DFT results

- orthorhombic SrPbSiGeO6 in Pmmm: PBE+D3(BJ) volume of the conventional unit cell (Z = 1) 109.1 Å³
- hexagonal MnFeP in P-62m: PET-OMat-S (machine-learned potential) cell volume 101.8 Å³, number of formula units Z 3